rhombohedral Ca₄HgSn₂ (space group #166)
functional: DFT-r2SCAN
distance to the convex hull: 8 meV per atom
cohesive energy per atom: 2.93 eV atom⁻¹
N(E_F): 0.02 per eV per atom
band-structure Sommerfeld coefficient γ_band: 0.35 mJ/(mol K²)
density: 4.53 g/cc
formation energy per atom including spin-orbit coupling: -0.747 eV atom⁻¹

tetragonal LiZrCoPb (space group #131)
functional: PBEsol+DMFT
Sommerfeld coefficient γ: 11.148 mJ/(mol K²)

tetragonal Sc₅RhAg₄ (space group #123)
functional: DFT-r2SCAN
distance to the convex hull: 11 meV per atom
cohesive energy per atom: 4.12 eV atom⁻¹
N(E_F): 0.68 per eV per atom
band-structure Sommerfeld coefficient γ_band: 16.1 mJ/(mol K²)
density: 6.57 g/cc

C15 HfZn2 (space group Fd-3m)
functional: DFT-r2SCAN
constant-volume heat capacity (Cv, 50 K): 25.8 J/(mol K)
constant-volume heat capacity (Cv, 100 K): 53.7 J/(mol K)
constant-volume heat capacity (Cv, 200 K): 68.4 J/(mol K)
constant-volume heat capacity (Cv, 298 K): 71.7 J/(mol K)
constant-volume heat capacity (Cv, 600 K): 74.1 J/(mol K)
constant-volume heat capacity (Cv, 1000 K): 74.4 J/(mol K)

Ti2CoZn (space group P4/mmm), (110) surface, 4.2 Å film
functional: PBEsol+DMFT
Sommerfeld coefficient γ: 17.184 mJ/(mol K²)

silicon aluminum calcium oxide glass (Al/(Si+Al+Ca) = 0.17, Ca/(Si+Al+Ca) = 0.14)
functional: r2SCAN+rVV10
remark: a learned potential made the glass
phonon contribution to the entropy at 300 K: 1.82 k_B per atom
energy of zero-point motion: 97.6 meV per atom

Au4ZnIn (space group Imma)
functional: DFT-r2SCAN
distance to the convex hull: 45 meV per atom
cohesive energy per atom: 3.07 eV atom⁻¹
N(E_F): 0.29 per eV per atom
band-structure Sommerfeld coefficient γ_band: 4.08 mJ/(mol K²)
density: 14.81 g/cc
formation energy per atom including spin-orbit coupling: -0.149 eV atom⁻¹

amorphous C62N16Si14H8 at 2.370 g/cm³
functional: r2SCAN+rVV10
remark: a learned potential made the glass
phonon contribution to the entropy at 300 K: 0.908 k_B per atom
energy of zero-point motion: 154 meV per atom

orthorhombic Pb₂GeSbS₅ (space group #36)
functional: r2SCAN+rVV10
distance to the convex hull: 58 meV per atom
cohesive energy per atom: 3.62 eV atom⁻¹
N(E_F): 0.11 per eV per atom
band-structure Sommerfeld coefficient γ_band: 2.34 mJ/(mol K²)
density: 5.92 g/cc
formation energy per atom including spin-orbit coupling: -0.403 eV atom⁻¹

monoclinic La₃RhSi₃ (space group #12)
functional: DFT-r2SCAN
distance to the convex hull: 55 meV per atom
cohesive energy per atom: 5.32 eV atom⁻¹
N(E_F): 0.68 per eV per atom
band-structure Sommerfeld coefficient γ_band: 11.27 mJ/(mol K²)
density: 6.01 g/cc

La2PdAg (space group P21/m)
functional: DFT-r2SCAN
distance to the convex hull: 7 meV per atom
cohesive energy per atom: 4.26 eV atom⁻¹
N(E_F): 0.90 per eV per atom
band-structure Sommerfeld coefficient γ_band: 8.48 mJ/(mol K²)
density: 7.48 g/cc

tetragonal LaCu₄Au₈ (space group #139)
functional: DFT-r2SCAN
distance to the convex hull: 0.0 meV per atom
cohesive energy per atom: 3.91 eV atom⁻¹
N(E_F): 0.29 per eV per atom
band-structure Sommerfeld coefficient γ_band: 8.8 mJ/(mol K²)
density: 14.78 g/cc
formation energy per atom including spin-orbit coupling: -0.304 eV atom⁻¹

tetragonal La₆PdZn (space group #139)
functional: DFT-r2SCAN
distance to the convex hull: 42 meV per atom
cohesive energy per atom: 3.92 eV atom⁻¹
N(E_F): 0.95 per eV per atom
band-structure Sommerfeld coefficient γ_band: 17.84 mJ/(mol K²)
density: 6.55 g/cc

tetragonal ZrNbAl₆ (space group #123)
functional: r2SCAN, harmonic, at constant volume
C_V(298 K) from r2SCAN harmonic phonons: 176.0 J/(mol K)

rhombohedral Ta₆Co₆Si (space group #166)
functional: r2SCAN, harmonic
upper-to-lower edge frequency ratio of the lowest phonon band gap (r2SCAN, 1 if no gap): 1.03
zero-point energy E_ZP from r2SCAN phonons: 34.5 meV per atom
harmonic vibrational entropy at 298 K from r2SCAN: 406 J/(mol K)

Ti2ZnCdMg4 (space group P4/mmm), 1 + 1 superlattice
functional: PBEsol+DMFT
remark: not the ground state
Sommerfeld coefficient γ: 36.512 mJ/(mol K²)

tetragonal MnNi₆In (space group #123)
functional: DFT-r2SCAN
distance to the convex hull: 45 meV per atom
cohesive energy per atom: 4.31 eV atom⁻¹
N(E_F): 0.55 per eV per atom
band-structure Sommerfeld coefficient γ_band: 10.32 mJ/(mol K²)
density: 9.09 g/cc

rhombohedral Ba₂NiLi (space group #160)
functional: PBEsol+DMFT
Sommerfeld coefficient γ: 17.956 mJ/(mol K²)

Ti3InN (space group Cmcm)
functional: DFT-r2SCAN
distance to the convex hull: 0.0 meV per atom
cohesive energy per atom: 5.25 eV atom⁻¹
N(E_F): 0.66 per eV per atom
band-structure Sommerfeld coefficient γ_band: 7.85 mJ/(mol K²)
density: 6.03 g/cc
measured: Ti3InN (cubic, Pm-3m): density = 6.15 g/cm³ (X-ray density)

triclinic Cu₂FeTi₃(PO₄)₆ (space group #1)
functional: r2SCAN+U
distance to the convex hull: 15 meV per atom
N(E_F): 0.28 per eV per atom
band-structure Sommerfeld coefficient γ_band: 24.1 mJ/(mol K²)
density: 3.35 g/cc

MgNi4Sn (space group F-43m)
functional: DFT-r2SCAN
distance to the convex hull: 61 meV per atom
cohesive energy per atom: 4.04 eV atom⁻¹
N(E_F): 1.00 per eV per atom
band-structure Sommerfeld coefficient γ_band: 14.16 mJ/(mol K²)
density: 7.98 g/cc
formation energy per atom including spin-orbit coupling: -0.111 eV atom⁻¹

tetragonal Mg₅Rh₂ZnIn₂ (space group #127)
functional: DFT-r2SCAN
distance to the convex hull: 114 meV per atom
cohesive energy per atom: 2.84 eV atom⁻¹
N(E_F): 0.41 per eV per atom
band-structure Sommerfeld coefficient γ_band: 9.7 mJ/(mol K²)
density: 5.47 g/cc

baddeleyite (ZrO₂)
functional: DFT-PBEsol
lowest zone-center optical phonon frequency (negative if imaginary): 106.2 1/cm
orientation-averaged linear thermal expansion coefficient α_L(300 K): 5.636 ×10⁻⁶ K⁻¹
Grüneisen constant γ at 300 K: 1.074
C_p(300 K): 56.91 J/(mol K)
S at 298.15 K: 50.25 J/(mol K)
measured: linear thermal expansion coefficient = 8.4 10⁻⁶/K (baddeleyite, mean coefficient on heating, labelled alpha-1000; bulk linear, not along one axis), heat capacity = 13.43 cal/(mol K) (monoclinic, 298 K), standard entropy = 50.6 J/(mol K) (monoclinic, 298 K)

olivine Fe₂GeS₄
functional: DFT-r2SCAN
vibrational entropy at 50 K: 16.1 J/(mol K)
vibrational entropy at 100 K: 60.2 J/(mol K)
vibrational entropy at 200 K: 142.8 J/(mol K)
vibrational entropy at 298 K: 203.0 J/(mol K)
vibrational entropy at 600 K: 318.5 J/(mol K)
vibrational entropy at 1000 K: 406.0 J/(mol K)